PBEsol gives GaInN<sub>2</sub> (space group R-3m, #166) an elastic tensor component C<sub>33</sub> of 417.5 GPa, an elastic tensor component C<sub>44</sub> of 109.3 GPa, a Poisson's ratio ν<sub>H</sub> in the Hill approximation of 0.294, a v<sub>L</sub> (polycrystal) of 6.398 km/s, a transverse elastic wave velocity in the polycrystal of 3.458 km/s and a Θ<sub>D</sub> (elastic) of 517.9 K.
PBEsol gives LiLuO<sub>2</sub> (space group I4<sub>1</sub>/amd, #141) an elastic tensor component C<sub>33</sub> of 87.28 GPa, an elastic tensor component C<sub>44</sub> of 71.81 GPa, a Poisson's ratio ν<sub>H</sub> in the Hill approximation of 0.256, a v<sub>L</sub> (polycrystal) of 5.072 km/s, a transverse elastic wave velocity in the polycrystal of 2.904 km/s and a Θ<sub>D</sub> (elastic) of 422.6 K.